First-principles data

- MgHg3Te4 (P3m1): r²SCAN wavenumber of the lowest-lying optical phonon at the Brillouin zone centre (negative if imaginary) 17.60 cm^-1
- Al2BaGe2O8 (C2/c), Al-site Si (Si_Al), 8f site, fractional coordinates 0.08, 0.13, 0.53: r2SCAN with HSE06 band edges number of unpaired electrons (q = +1) 0.00, number of unpaired electrons (q = 0) 1, number of unpaired electrons (q = -1) 0.00
- In2Na2TeS3 (C2): r2SCAN+rVV10 shifted to the HSE06 gap RI (long-wavelength limit) 2.22, electronic part of the relative permittivity (εel) 4.93, index of refraction at 589 nm 2.36, optical birefringence (λ → ∞) 0.108, birefringence value (Δn) at λ = 589 nm 0.122, absorption threshold for vertical transitions at α = 1 μm⁻¹ 2.82 eV
- Pb2MgEu (P4/mmm): r²SCAN number of 5d electrons per europium atom in filled states 2.0, DOS-weighted average of E − EF over occupied Eu 5d states -2.64 eV, number of 4f electrons per europium atom in filled states 6.8, DOS-weighted average of E − EF over occupied Eu 4f states -0.51 eV, number of 6s electrons per lead atom in filled states 1.6, DOS-weighted average of E − EF over occupied Pb 6s states -8.56 eV